Simulation summary

With r²SCAN, we obtain for rhombohedral In2Ga3 [R-3m] a CIELAB lightness L* of 93, an a* (CIELAB colour) of 0.00, a CIELAB yellow-blue coordinate b* of -2 and a CIELAB chroma C* of 2.